Simulation summary

crystal	symmetry	functional	cell volume (hexagonal axes) [Å³]	number of formula units Z	volume per atom [Å³]
BiSbTe$_3$	R$\bar{3}$m	PBE+D3(BJ)	976.0	6	32.53